Simulation summary

When Na₂Cd₃(P₂O₇)₂ in P1̄ is calculated with r²SCAN, the energy above hull is 0.0 meV/atom, the cohesive energy is 4.77 eV/atom and the density is 4.30 g/cm³.
When TiMo in Amm2 is calculated with r²SCAN, the mean Bader charge (Ti) is 0.91 e and the mean Bader charge (Mo) is -0.91 e.
We ran r²SCAN on BaMgPdGa₂ in Imm2 and found that its colour CIELAB (L*) is 83, its colour CIELAB (a*) is -1, its colour CIELAB (b*) is 9 and its colour CIELAB (C*) is 9.
We ran HSE06+D3 on PtSe₂ in R3̄m (remark: without LO-TO splitting) and found that its top optical phonon is 246 cm⁻¹.
We ran r²SCAN on Y₂PdSn₄ in Amm2 and found that its plasma frequency is 3.78 eV, its rms Fermi velocity is 6.65 ×10⁵ m/s, its resistivity times mean free path is 25.0 ×10⁻¹⁶ Ω m², its lowest plasma frequency is 2.44 eV, its highest plasma frequency is 4.32 eV and its resistivity times mean free path along best axis is 20.2 ×10⁻¹⁶ Ω m².
When HfS₂ in R3̄m is calculated with r²SCAN+rVV10, the highest phonon frequency is 340 cm-1, the mean phonon frequency is 213 cm-1, the Debye temperature of the mean phonon frequency is 409 K, the widest phonon gap is 0 cm-1, the zero point energy is 39.6 meV/atom and the isochoric specific heat at 298 K is 0.278 J/(g K).
When Co₂AlSi(110) surface in Fm3̄m is calculated with r²SCAN, the work function is 4.80 eV.
We ran r²SCAN on ordered Ta₀.₅Nb₀.₅N(101̄1) surface in P6̄m2 and found that its surface energy is 3.04 J/m².
When BaLaPt₂Sb₂ in P3̄m1 is calculated with r²SCAN+rVV10, the field gradient Vzz (Ba) is -3.75 ×10²¹ V/m², the field gradient's asymmetry (Ba) is 0.00, the quadrupole coupling size (Ba) is 21.4 MHz, the highest NQR line (Ba) is 10.7 MHz, the field gradient Vzz (La) is -2.28 ×10²¹ V/m² and the field gradient's asymmetry (La) is 0.00.
We ran r²SCAN on Y₅Tl₄In in P4/mmm and found that its net spin moment (with spin-orbit coupling) is 0.07 μB per formula unit.
When the gallium–titanium complex (Ga_In–Ti_In) in bixbyite In₂O₃ is calculated with PBE0, the transition level above valence band (+2/+1) is 0.75 eV.
When CrSnO₂ in R3̄m is calculated with r²SCAN+U, the plasma frequency is 6.67 eV, the rms Fermi velocity is 15.4 ×10⁵ m/s, the resistivity times mean free path is 17.0 ×10⁻¹⁶ Ω m², the lowest plasma frequency is 0.85 eV, the highest plasma frequency is 8.15 eV and the resistivity times mean free path along best axis is 11.4 ×10⁻¹⁶ Ω m².